Ge1 S36 Sc5 Ta18 in P321 by r2SCAN+rVV10 → formation energy per atom -1.49 eV per atom
S6 Si2 Zr1 in P3̄m1 by r2SCAN+rVV10 → formation energy per atom -0.94 eV per atom